Within PBE+D3, InGa<sub>2</sub>AlP<sub>4</sub> (P-4m2, no. 115) is found to have a volume of 22.0 Å^3/atom.
Within r²SCAN+U, Rb<sub>2</sub>VO<sub>3</sub> (P2<sub>1</sub>/m, no. 11) (remark: the magnetic order is undecided) is found to have a net magnetic moment μ of 0.17 μB per atom.